First-principles data

SiGe9 (I-4m2), -0.8% uniaxial strain along [110] by Tersoff (force field) -> atomic volume 22.3 Å3/atom
amorphous Ti88La12 oxide by r²SCAN+rVV10 (remark: a learned potential made the glass) -> specific mass 4.26 g/cm3
ordered In0.2Ga0.4Al0.4N(110) (I4mm, tetragonal), 4.3 Å thick layer by DFT (r2SCAN) -> surface EA 3.46 eV
Mg14CoVO16 (P4/mmm) by r²SCAN+U -> E above hull 35 meV per atom, volumetric mass density 3.91 g/cm3
AgAuTeSe3 (P21/m), interstitial H, in the growth that favours it most by r²SCAN+rVV10 with HSE06 band edges -> formation energy at the VBM for charge state +1 1.16 eV, formation energy at the VBM for charge state 0 1.37 eV, formation energy at the VBM for charge state -1 2.18 eV
Rb2Y2Se3S (P3m1) by r²SCAN+rVV10 -> normalized first moment of the occupied S 3p projected density of states about the VBM -1.90 eV
ordered CuGa2AsSe0.5S1.5 (C2, monoclinic) by DFT (r2SCAN) -> average nearest-neighbor distance around Se (CN = 4) 2.441 Å, average nearest-neighbor distance around S (CN = 4) 2.320 Å
LaScPt2Si2 (P-3m1) by DFT (r2SCAN) (remark: metallic, and in good metals electrons carry most of the heat) -> B/G 2.08, longitudinal acoustic velocity 4.87 km s⁻¹, shear sound velocity 2.64 km s⁻¹, average speed of sound 2.94 km s⁻¹, Debye temperature 327 K, minimum lattice thermal conductivity κ_min 0.79 W m-1 K-1